compound, space group, method, result
Ba2InGaO5, Cm, r²SCAN, cell volume V 291.0 Å³; number of atoms in the cell 18; volume per atom 16.17 Å³
ordered HfS0.5Se0.5Te, C2/m, PBE, unit cell volume (24 atoms) 676.3 Å³
PtAgPb, Imma, MACE-MPA-0 (machine-learned potential), unit-cell volume 252.9 Å³; number of atoms in the cell 12; volume per atom 21.07 Å³
HgBe5I12, P1, r²SCAN, cell volume (Z = 1) 725.0 Å³; volume per atom 40.28 Å³
Au6Ag5Sn, C2/m, SevenNet-l3i5 (machine-learned potential), unit cell volume 443.8 Å³; number of formula units Z 2
Sr2GaNbO6, Fm-3m, PBEsol, cell volume (40 atoms) 487.9 Å³; volume per atom 12.20 Å³
CSi3Ge4, P3m1, r²SCAN, unit-cell volume 151.8 Å³; number of atoms in the cell 8
B1 neptunium monosulfide, -, SevenNet-0 (machine-learned potential), unit cell volume 168.7 Å³; number of atoms in the cell 8
Pt7Ni, P2/m, MEAM (force field), unit cell volume (8 atoms) 116.7 Å³
Na4OBr2, I4/mmm, HSE06, unit cell volume (Z = 2) 304.8 Å³
Si2CSn, Fmm2, MS1, conventional cell volume (16 atoms) 299.8 Å³
Zr2Be4H3, P6/mmm, r²SCAN, volume of the unit cell 165.1 Å³; number of formula units Z 2
In2PAs, P-4m2, PBE+D3, unit cell volume 110.5 Å³; number of formula units Z 1
rock-salt NbC, Fm-3m, PBE, unit cell volume (Z = 4) 90.08 Å³
Ca4Fe6Ni5, P-62m, r²SCAN, cell volume V (15 atoms) 255.3 Å³
B6AsN5, P31m, PBEsol, volume of the unit cell 84.24 Å³; number of atoms in the cell 12
WCu3, Fm-3m, PBEsol, unit cell volume 199.4 Å³; number of formula units Z 4
LuCdF5, R-3, PBE0, "cell volume V (hexagonal axes, 126 atoms) 1663 Å³; volume per atom 13.20 Å³"
CuBS2, Pmc21, r²SCAN, unit cell volume 113.0 Å³; number of atoms in the cell 8
nickel carbide, P6322, PET-MAD-S 1.6 (machine-learned potential), volume of the conventional unit cell (Z = 2) 76.46 Å³
trigonal lithium niobate, -, SevenNet-0+D3(BJ) (machine-learned potential), "cell volume (hexagonal axes, 30 atoms) 322.8 Å³"
GeTi2O6, C222, SevenNet-l3i5 (machine-learned potential), unit cell volume 346.0 Å³; number of atoms in the cell 18
Cr2NiCu, P4/mmm, LDA, unit cell volume (Z = 1) 42.54 Å³
Sm2SiO4Se, Pbcm, r²SCAN, unit cell volume 474.9 Å³; number of formula units Z 4